[r²SCAN] La3SbO7 (No. 2): elastic constant (C24) = 2.6 GPa, elastic constant (C25) = -6.2 GPa, elastic constant (C26) = 5.0 GPa, elastic constant (C34) = 12.4 GPa, elastic constant (C35) = 3.1 GPa, elastic constant (C36) = -1.1 GPa
[r2SCAN+U] Ni2Te3O8 (C2/c): elastic constant (C44) = 34.2 GPa, elastic constant (C55) = 47.6 GPa, elastic constant (C66) = 27.6 GPa, elastic constant (C15) = -2.4 GPa, elastic constant (C25) = 3.1 GPa, elastic constant (C35) = -8.6 GPa